| compound | symmetry | functional | calculated DD-RSH-CAM minimum direct gap minus fundamental gap [eV] |
|---|---|---|---|
| magnesium chloride bromide | #14 | DD-RSH-CAM with spin-orbit coupling | 0.00 |
| GaSi3P | #31 | DD-RSH-CAM with spin-orbit coupling | 0.08 |
| orthorhombic lithium indium disulfide | - | DD-RSH-CAM with spin-orbit coupling | 0.00 |
| Cs2AgYF6 | #225 | DD-RSH-CAM with spin-orbit coupling | 0.24 |
| Tl3BiF6 | #146 | DD-RSH-CAM with spin-orbit coupling | 0.27 |
| CaAg2S2 | #164 | DD-RSH-CAM with spin-orbit coupling | 0.00 |
| LiHCl2 | #31 | DD-RSH-CAM | 0.00 |
| Na8P2Se | #71 | DD-RSH-CAM with spin-orbit coupling | 0.05 |